First-principles data

* monoclinic RbMo₂O₄ (P2₁/m): r²SCAN B0 94 GPa
* tetragonal Sc₄CoRh₃ (P4/mmm): r²SCAN B0 135 GPa